ordered Mg0.25Cd0.5Zn0.25Se (I-4, #82) was studied in r2SCAN + spin-orbit coupling, where its undoped conductivity over relaxation time (a, 900 K) equals 0.00018 ×10¹⁸ per Ω m s and its undoped conductivity over relaxation time (c, 900 K) equals 0.00017 ×10¹⁸ per Ω m s.
Within r2SCAN, intermetallic Sr2Cu4Al5 (Fmmm, #69) is found to have a bulk modulus of 66 GPa.
Li on Ca's site in Ca3(PO4)2 (R-3m) (site 6c at 0 0 0.2, in the growth that favours it most) was studied in r2SCAN with HSE06 band edges (remark: further charges may be stable), where its formation energy with Fermi level at valence band top (charge 0) equals 1.64 eV and its formation energy with Fermi level at valence band top (charge -1) equals 2.94 eV.
the magnesium vanadium oxide MgV2O5 (Cmcm, #63) ([001] axis strained uniaxially by -1.2%) was studied in r2SCAN (remark: doubtful), where its hole mass (harmonic mean over directions) equals 5.047 m_e.
double perovskite Ba2YSbO6 (Fm-3m) was studied in r2SCAN, where its depth of the self-trapped hole's level equals 1.51 eV and its hole self-trapping energy equals 0.37 eV.
Within HSE06, an iron-on-silicon substitution (FeSi) in a-LaSiO (atomic ratio La:Si:O = 18.2:18.2:63.6) (remark: this method missed its lab check; a learned potential made the glass) is found to have a standard deviation over sites of the vertical level above valence band (charge +1 to 0) of 1.00 eV, a standard deviation over sites of the vertical level above valence band (charge 0 to -1) of 0.49 eV, a standard deviation over sites of the vertical level above valence band (charge -1 to 0) of 0.25 eV, a standard deviation over sites of the vertical level above valence band (charge -1 to -2) of 0.31 eV, a standard deviation over sites of the vertical level above valence band (charge -2 to -1) of 0.36 eV and a standard deviation over sites of the vertical level above valence band (charge -3 to -2) of 0.59 eV.
Within r2SCAN, Hf3NbAl2 (P-3m1) is found to have a nearest neighbours (Hf–Al) of 2.78 Å and a nearest neighbours (Hf–Nb) of 2.87 Å.
the strontium ruthenium iridium oxide Sr8RuIr3O16 (I-4, #82) was studied in r2SCAN, where its net magnetic moment equals 0.00 μB/atom.